{"formula": "TbIrSi", "sg": "Pnma", "xc": "DFT-r2SCAN", "bulk modulus K [GPa]": 151}